DFT results

Calculations on ZrRuMnAl (space group F-43m) (ε_[001] = -0.8%, uniaxial) with DFT (PBEsol) yield a mL (most magnetic element) of 0.067 Bohr magnetons, a strain energy Es of 0.511 meV per atom and a uniaxial normal stress (compression negative) of -1.361 GPa.